Simulation summary

Compound & Space group & Method & Result \\
\hline
rock-salt NaCl & Fm-3m & DFT (r2SCAN) & cell volume 176.4 Å³; number of formula units Z 4 \\
Ti$_2$NiAu & P4mm & SevenNet-0 (machine-learned potential) & unit cell volume (4 atoms) 61.07 Å³; volume per atom 15.27 Å³ \\
CrRu$_4$ & R-3m & DFT (r2SCAN) & volume of the conventional unit cell (hexagonal axes) 202.3 Å³; number of atoms in the cell 15 \\
Sc2Mo3O12 & R-3c & DFT (r2SCAN) & unit cell volume (hexagonal axes, 102 atoms) 1951 Å³ \\
ordered Rb$_{0.5}$K$_{1.5}$PtC$_2$ & P3m1 & r2SCAN+rVV10 & unit cell volume 238.8 Å³; number of atoms in the cell 10 \\
NbWCN & Pmm2 & DFT (PBEsol) & unit cell volume (Z = 1) 42.08 Å³ \\
NpCuNO & P4/nmm & MACE-MPA-0 (machine-learned potential) & volume of the unit cell 97.23 Å³; number of atoms in the cell 8 \\
La$_3$SnO & Imm2 & r2SCAN+rVV10 & volume of the conventional unit cell (Z = 2) 278.8 Å³; volume per atom 27.88 Å³ \\
Heusler TiPd$_2$Sn & - & r2SCAN+SOC & volume of the conventional unit cell 264.3 Å³; number of atoms in the cell 16; volume per atom 16.52 Å³ \\
Al$_2$S$_2$Te & I4$_1$md & PET-OMat-S (machine-learned potential) & cell volume V (20 atoms) 525.7 Å³ \\
Ti3Pd5 & P4/mmm & DFT (r2SCAN) & volume of the unit cell (Z = 1) 122.8 Å³; volume per atom 15.35 Å³ \\
PbGeS2 & P21/c & DFT (r2SCAN) & unit cell volume (16 atoms) 397.0 Å³; volume per atom 24.81 Å³ \\
Li$_{13}$Sb$_3$Te$_2$ & C2/m & r2SCAN+rVV10 & unit cell volume 691.2 Å³; number of formula units Z 2 \\
Sc$_3$ZrZn$_4$ & P4/mmm & DFT (r2SCAN) & unit cell volume 147.4 Å³; number of atoms in the cell 8 \\
LaPd2Sb & Fm-3m & DFT (PBEsol) & cell volume (Z = 4) 329.7 Å³ \\
Co3PtNi2 & P3m1 & SevenNet-l3i5 (machine-learned potential) & volume of the conventional unit cell 71.45 Å³; number of formula units Z 1 \\
LiB$_5$O$_2$N$_4$ & P-4m2 & DFT (r2SCAN) & unit cell volume (12 atoms) 75.36 Å³ \\
Ni9Pt2Sb & P-3m1 & DFT (r2SCAN) & cell volume (Z = 1) 145.6 Å³ \\
Ag$_4$PbCu$_2$O$_8$ & I4/mmm & DFT (r2SCAN) & unit-cell volume 458.1 Å³; number of atoms in the cell 30 \\
PdPt$_2$ & P-3m1 & PET-OMat-S (machine-learned potential) & cell volume V (3 atoms) 46.38 Å³ \\
ZrTa$_7$Si$_8$ & Pmmm & DFT (PBEsol) & cell volume (Z = 1) 250.9 Å³; volume per atom 15.68 Å³ \\
LaPtGaO6 & P312 & DFT (PBEsol) & volume of the unit cell (Z = 1) 118.9 Å³; volume per atom 13.21 Å³ \\
rubidium chloride & R3m & DFT (PBEsol) & unit cell volume (hexagonal axes, 12 atoms) 419.4 Å³; volume per atom 34.95 Å³ \\
InSnTe & R-3m & r2SCAN+rVV10 & unit cell volume (hexagonal axes) 645.3 Å³; number of atoms in the cell 18; volume per atom 35.85 Å³ \\
Sr$_4$Hg$_3$Ga & Pmm2 & DFT (PBEsol) & conventional cell volume (Z = 1) 252.0 Å³ \\
Mg$_3$Pt$_2$AuGa$_3$ & P-62m & HSEsol & volume of the unit cell (Z = 1) 153.1 Å³ \\
rock salt scandium monosulfide & Fm-3m & DFT (PBEsol) & unit cell volume 136.3 Å³; number of formula units Z 4; volume per atom 17.04 Å³ \\
Na$_2$BaSe$_2$ & Cmc2$_1$ & r2SCAN+rVV10 & cell volume V 561.8 Å³; number of formula units Z 4 \\
SiSSe & P3m1 & MACE-MPA-0+D3(BJ) (machine-learned potential) & unit-cell volume (Z = 1) 58.49 Å³ \\
Cd2Ge2PBi3 & C2 & DFT (PBEsol) & conventional cell volume (Z = 2) 489.4 Å³; volume per atom 30.59 Å³ \\
KMgSbCl$_6$ & P312 & DFT (r2SCAN) & unit-cell volume 267.4 Å³; number of atoms in the cell 9 \\
Hf$_3$ZrRe$_8$ & P3m1 & DFT (PBEsol) & cell volume V 202.9 Å³; number of formula units Z 1 \\